Simulation summary

* bismuth niobium oxide BiNbO₄ in P2/c: r2SCAN wavenumber of the lowest-lying optical phonon at the Brillouin zone centre (negative if imaginary) 56.73 cm-1
* ordered In₀.₂₅Ga₀.₅Al₀.₂₅Sb in I4̄: LDA wavenumber of the lowest-lying optical phonon at the Brillouin zone centre (negative if imaginary) 50.26 cm-1
* calcium magnesium selenide Ca₂MgSe₃ in P3̄m1: r2SCAN wavenumber of the lowest-lying optical phonon at the Brillouin zone centre (negative if imaginary) 90.40 cm-1, average ε∞ 5.347, directionally averaged long-wavelength refractive index 2.312, ne − no 0.004
* Be₄IrIn intermetallic in F4̄3m: SevenNet-0+D3(BJ) (machine-learned potential) wavenumber of the lowest-lying optical phonon at the Brillouin zone centre (negative if imaginary) 159.1 cm-1
* Si in C2/m: PBEsol wavenumber of the lowest-lying optical phonon at the Brillouin zone centre (negative if imaginary) 71.03 cm-1, orientation-averaged phonon thermal conductivity at room temperature 47.51 W/(m·K), mean phonon thermal conductivity κph at room temperature, excluding phonon-isotope scattering 48.95 W/(m·K) [lab value: Si (diamond, Fd-3m): thermal conductivity = 1.48 W/(cm K) (300 K)]
* zirconium molybdenum oxide ZrMo₂O₈ in Pmn2₁, +2% uniaxial strain along [001]: r2SCAN wavenumber of the lowest-lying optical phonon at the Brillouin zone centre (negative if imaginary) 33.32 cm-1, average ε∞ 3.443, directionally averaged long-wavelength refractive index 1.855
* ZrSi₄C₅ in I4̄: r2SCAN wavenumber of the lowest-lying optical phonon at the Brillouin zone centre (negative if imaginary) 234.0 cm-1
* CdGa4Bi4Te in R3m: PBEsol wavenumber of the lowest-lying optical phonon at the Brillouin zone centre (negative if imaginary) 20.95 cm-1
* ruthenium aluminum gallium boride Ru₆Al₂GaB₆ in C2/m: SevenNet-0 (machine-learned potential) (remark: doubtful: it relaxed to a cell whose proportions differ from the given one's by over 8%) wavenumber of the lowest-lying optical phonon at the Brillouin zone centre (negative if imaginary) -48.92 cm-1
* NaBC in P6₃/mmc, +1.5% biaxial strain in the (0001) plane: PBEsol wavenumber of the lowest-lying optical phonon at the Brillouin zone centre (negative if imaginary) 154.2 cm-1
* V₂W intermetallic in P3̄m1: PBEsol wavenumber of the lowest-lying optical phonon at the Brillouin zone centre (negative if imaginary) 195.9 cm-1, 300 K lattice-scattering resistivity in the basal plane 13.73 μΩ·cm, e-ph resistivity at room temperature (I ∥ c) 14.64 μΩ·cm, dimensionless electron–phonon coupling λel-ph 0.610, conduction-electron mean free path at room temperature 4.595 nm
* sodium indium sulfide NaInS₂ in P3̄m1: WC wavenumber of the lowest-lying optical phonon at the Brillouin zone centre (negative if imaginary) 115.3 cm-1